{"formula": "Cs2KSb", "sg": "P63/mmc, No. 194", "case": "temperature: 600, bands: hse06, carriers: holes, doping: 19", "xc": "AMSET without the carriers' screening of phonons (r²SCAN's bands fitted to HSE06's, with spin-orbit coupling)", "μp at 600 K from AMSET [cm² V⁻¹ s⁻¹]": 0.0, "μh (AMSET, 600 K, second-best axis) [cm² V⁻¹ s⁻¹]": 0.0, "ratio of POP to total scattering rate for holes in the pristine crystal at T = 600 K [%]": 92, "1/τ_POP (holes, pure crystal, 600 K) [per ps]": 692.6, "μh (p = 10¹⁹ cm⁻³, 600 K, AMSET) [cm² V⁻¹ s⁻¹]": 0.0, "AMSET-predicted p-type electrical conductivity at a carrier density of 10¹⁹ cm⁻³ and T = 600 K [S/cm]": 1}
{"formula": "MgCd2S3", "sg": "Imm2, No. 44", "xc": "AMSET without the carriers' screening of phonons (r²SCAN's bands fitted to HSE06's, with spin-orbit coupling)", "μp at 600 K from AMSET [cm² V⁻¹ s⁻¹]": 5, "AMSET-calculated p-type power factor maximized over carrier concentration at 600 K [μW/(cm K²)]": 11.8, "S (AMSET, p = 10¹⁹ cm⁻³, T = 600 K) [μV/K]": 491, "peak p-type ZT at 600 K with an assumed lattice thermal conductivity": 0.45, "μh (AMSET, 600 K, second-best axis) [cm² V⁻¹ s⁻¹]": 4, "1/τ_POP (holes, pure crystal, 600 K) [per ps]": 296.3}
{"formula": "AuAlSiTe4", "sg": "I-4", "case": "temperature: 600, bands: hse06, carriers: holes, doping: 19", "xc": "AMSET without the carriers' screening of phonons (r²SCAN's bands fitted to HSE06's, with spin-orbit coupling)", "μp at 600 K from AMSET [cm² V⁻¹ s⁻¹]": 102, "μh (AMSET, 600 K, second-best axis) [cm² V⁻¹ s⁻¹]": 110, "ratio of POP to total scattering rate for holes in the pristine crystal at T = 600 K [%]": 91, "1/τ_POP (holes, pure crystal, 600 K) [per ps]": 36.1, "μh (p = 10¹⁹ cm⁻³, 600 K, AMSET) [cm² V⁻¹ s⁻¹]": 66, "AMSET-predicted p-type electrical conductivity at a carrier density of 10¹⁹ cm⁻³ and T = 600 K [S/cm]": 106}